## Mo1 O6 Te1 (Pmn2$_1$)
rev-vdW-DF2 results
unit cell volume: 195.1 Å³
number of atoms in the cell: 16
volume per atom: 12.19 Å³

## Hg1 K1 Na1 Te1 (F-43m)
HSE06 results
volume of the conventional unit cell: 519.2 Å³
number of atoms in the cell: 16
volume per atom: 32.45 Å³